Computed values

HSE06 gives a missing S atom (v_{S}) in CaAgScS3 (space group P2_1/m, monoclinic) (site multiplicity 2, Wyckoff letter e, coordinates 0.69 0.25 0.96) (remark: further charges may be stable; From another starting structure this defect rearranged the whole cell, so a lower form exists, its energies are upper limits, and its levels may be wrong) a (2+/0) thermodynamic transition level above the valence band edge of 0.30 eV and a (2+/0) thermodynamic transition level below the conduction band edge of 1.26 eV.

HSE06 gives Pr on Mg's site in Mg(NH3)2Cl2 (space group C2/m) (remark: The perfect crystal gains by a distortion that a defect or a carrier set off in another calculation, so it is probably unstable at 0 K, and these numbers are for the undistorted form; 4f levels left out) a (+/0) thermodynamic transition level above the valence band edge of 5.08 eV and a (+/0) thermodynamic transition level below the conduction band edge of 1.29 eV.

DD-RSH-CAM gives In on Cd's site in Ag2CdGeS4 (space group Pmn21) (remark: further charges may be stable) a (+/-) thermodynamic transition level above the valence band edge of 2.23 eV and a (+/-) thermodynamic transition level below the conduction band edge of 0.04 eV.

HSE06 predicts that a missing Te atom (v_{Te}) in CdBeTe2 (space group I-42d, tetragonal) (remark: further charges may be stable) has a (2+/0) thermodynamic transition level above the valence band edge of 0.85 eV, a (2+/0) thermodynamic transition level below the conduction band edge of 1.89 eV, a (0/2-) thermodynamic transition level above the valence band edge of 2.13 eV and a (0/2-) thermodynamic transition level below the conduction band edge of 0.60 eV.

HSE06 gives O-site Cl (Cl_{O}) in defect spinel Zn2Ti3O8 (site multiplicity 24, Wyckoff letter e, coordinates 0.11 0.14 0.39) (remark: further charges may be stable) a (+/0) thermodynamic transition level above the valence band edge of 3.89 eV and a (+/0) thermodynamic transition level below the conduction band edge of 0.52 eV.

HSE06 gives Cl on S's site next to W on Mo's site in 2H-MoS2 (space group P63/mmc) a (+/0) thermodynamic transition level above the valence band edge of 0.91 eV and a (+/0) thermodynamic transition level below the conduction band edge of 0.53 eV.

HSE06 gives a missing H atom (v_{H}) in ordered Na0.5Li0.5BNH5 (space group P-1, triclinic) (Wyckoff site 2i, x = 0.47, y = 0.59, z = 0.62) (remark: further charges may be stable) a (+/0) thermodynamic transition level above the valence band edge of 3.66 eV, a (+/0) thermodynamic transition level below the conduction band edge of 1.90 eV, a (0/-) thermodynamic transition level above the valence band edge of 4.96 eV and a (0/-) thermodynamic transition level below the conduction band edge of 0.60 eV.

r2SCAN+rVV10 with HSE06 band edges predicts that a missing Al atom (v_{Al}) in ordered In0.5Al0.5Sb (space group R3m, rhombohedral) has a (0/-) thermodynamic transition level above the valence band edge of 0.03 eV, a (0/-) thermodynamic transition level below the conduction band edge of 1.13 eV, a (-/3-) thermodynamic transition level above the valence band edge of 0.63 eV and a (-/3-) thermodynamic transition level below the conduction band edge of 0.53 eV.

HSE06 gives Mg on the As site (Mg_{As}) in Mg2AsN3 (space group Cmc2_1, orthorhombic) a (2-/3-) thermodynamic transition level above the valence band edge of 2.81 eV and a (2-/3-) thermodynamic transition level below the conduction band edge of 1.29 eV.

PBE0 predicts that the Sc–W complex (Sc_{Hf}–W_{Hf}) in ordered Hf0.5Zr0.5O2 (space group Pc, monoclinic) (ordered alloy phase) has a (2+/+) thermodynamic transition level above the valence band edge of 0.84 eV, a (+/0) thermodynamic transition level above the valence band edge of 3.63 eV, a (0/-) thermodynamic transition level above the valence band edge of 4.03 eV and a (-/2-) thermodynamic transition level above the valence band edge of 5.23 eV.

r2SCAN+rVV10 with HSE06 band edges predicts that O on I's site in La2GeI2 (space group R-3m) has a (0/-) thermodynamic transition level above the valence band edge of 0.05 eV and a (0/-) thermodynamic transition level below the conduction band edge of 0.65 eV.

r2SCAN predicts that a missing Al atom (v_{Al}) in zinc-blende AlAs (space group F-43m, cubic) (remark: v_Al can rearrange into a lower defect) has a (0/-) thermodynamic transition level above the valence band edge of 0.57 eV, a (-/2-) thermodynamic transition level above the valence band edge of 0.87 eV and a (2-/3-) thermodynamic transition level above the valence band edge of 1.20 eV.